DFT results

Crystal & Symmetry & System & Method & Remark & CBM effective mass [m_e] & lab value \\
\hline
tetragonal AlGaSb2 & I-42d, #122 & - & mBEEF & doubtful & 0.07 & - \\
cubic Sn3Pt4Ti4Si & P-43m, #215 & - & LAK & - & 0.77 & - \\
Cs2USe4 & I4/mmm & - & r2SCAN+D4 & - & 0.73 & - \\
CsAuThSe3 & Cmcm & - & r2SCAN+rVV10 & - & 1.10 & - \\
rhombohedral PtMgO3 & R3c, #161 & - & r2SCAN & - & 1.69 & - \\
tetragonal GaAg2BSe4 & I-4, #82 & - & PBEsol & - & 0.09 & - \\
triclinic CrRaP2O7 & P-1, #2 & - & r2SCAN+U & - & 41.00 & - \\
cubic In4CaSrO8 & F-43m, #216 & - & r2SCAN+D3(BJ)-ATM & - & 0.31 & - \\
tetragonal SnSrCl4 & I-4m2, #119 & - & r2SCAN+rVV10 & - & 0.49 & - \\
monoclinic PuMgN2 & C2/m, #12 & - & r2SCAN & - & 12.00 & - \\
monoclinic lithium titanium pyrophosphate & P2_1, #4 & - & r2SCAN+U & - & 17.00 & - \\
monoclinic La2RbBr6 & C2/m, #12 & - & r2SCAN+rVV10 & - & 0.54 & - \\
orthorhombic indium oxide & Cmc2_1, #36 & biaxial ε_∥ = -3%, (001) plane & PBEsol & - & 0.29 & unstrained In2O3 (cubic, Ia-3): electron mass 0.3 m_e \\
tetragonal Al2GaIn2Sb5 & I-4m2, #119 & - & OFR2 & - & 0.04 & - \\
orthorhombic InScN2 & Pmmn, #59 & - & mBJ & doubtful & 1.17 & - \\
post-perovskite MgGeO3 & Cmcm & +1% biaxial strain in the (001) plane, other dimensions held & PBEsol & - & 0.27 & - \\
monoclinic TiP4O12 & C2/c, #15 & - & r2SCAN & - & 5.30 & - \\
rhombohedral GaInSe2 & R3m, #160 & - & LDA & - & 0.07 & - \\
monoclinic SnBa2GeO6 & P2_1, #4 & - & LDA & - & 0.42 & - \\
orthorhombic KCsAs3 & Fmmm, #69 & - & r2SCAN & - & 0.52 & - \\
C2Cl2FNS & P212121 & +1.2% biaxial strain in the (001) plane & HSEsol & - & 2.87 & - \\
tetragonal RbBrF & I4/mmm, #139 & - & PBEsol & - & 1.01 & - \\
trigonal NaKPH & P3m1, #156 & +3% uniaxial deformation along [11-20], cell otherwise fixed & PBEsol & - & 0.26 & - \\
hexagonal monocalcium aluminate & P6_322, #182 & - & PBEsol & - & 0.44 & - \\
CsAg2I3 & Immm & - & M06-SX & - & 0.24 & - \\
monoclinic TiPaO4 & P2/c, #13 & - & r2SCAN & - & 2.90 & - \\
orthorhombic ZnTe2O5 & Pbcn, #60 & - & r2SCAN & - & 1.20 & - \\
trigonal HfSrSb2O8 & P-3, #147 & in the unit cell of SrHfP2O8 & MGGAC & - & 0.44 & - \\
monoclinic rubidium hydrogen sulfate & Pc, #7 & - & r2SCAN & - & 0.53 & - \\
monoclinic SnSi2O6 & C2/c, #15 & - & r2SCAN & - & 0.51 & - \\
tetragonal AuLaN & I4/mmm, #139 & - & r2SCAN & - & 0.54 & - \\
monoclinic Al2LaBa3O8 & P2/c, #13 & - & r2SCAN & - & 8.60 & - \\